Calculated properties

weberite Mn<sub>2</sub>Sb<sub>2</sub>O<sub>7</sub> was studied in r2SCAN+U (remark: the magnetic order is undecided), where its total spin moment equals 0.00 μB/formula unit.

Within r2SCAN, L12 NbCo<sub>3</sub> is found to have a net moment of 1.79 μB/formula unit.

potassium ruthenium fluoride (KRuF<sub>6</sub>) [R-3, rhombohedral] was studied in DD-r2SCANH (remark: other calculations of this phase find no net moment), where its M<sub>tot</sub> equals 3.00 μB per formula unit.

Cd2Sb2Se3S2 [R3m] was studied in r2SCAN+rVV10, where its total spin moment equals 0.00 μB/formula unit.

Within r2SCAN, hafnium rhodium germanide (Hf<sub>3</sub>Rh<sub>4</sub>Ge<sub>4</sub>) [Immm, orthorhombic] is found to have a magnetic moment of 0.00 μB per formula unit.

2H-VSe2 [P63/mmc] was studied in rVV10 (remark: other calculations of this phase find no net moment), where its magnetic moment per formula unit equals 0.94 μB.

MgGa2As2Te2S2 [P-3m1] was studied in r2SCAN+rVV10, where its net magnetic moment equals 0.00 μB/formula unit.

Within LDA, strontium iron tantalum oxide (Sr<sub>2</sub>FeTaO<sub>6</sub>) [P4/mmm, tetragonal] (remark: other calculations of this phase find no net moment) is found to have a magnetic moment per formula unit of 3.67 μB.